With r2SCAN, we obtain for a Cl interstitial in a-Si–N (42.9 at.% Si and 57.1 at.% N) (site-averaged, E<sub>F</sub> − E<sub>VBM</sub> = 0, Cl<sub>2</sub> molecules as the reservoir) (remark: the same calculation in HSE06 failed its lab check in oxides; a learned potential made the glass) a formation energy of the defect with charge +1 of 0.71 eV, a formation energy of the defect with charge 0 of 1.29 eV and a formation energy of the defect with charge -1 of 1.72 eV.
With r2SCAN, we obtain for Hf<sub>2</sub>TaFe (P4/mmm) an optical absorption per unit volume of a small spherical particle in water between 400 and 700 nm of 15 μm²/μm³ and an optical absorption per unit volume of a small spherical particle in water between 700 and 1350 nm of 4.7 μm²/μm³.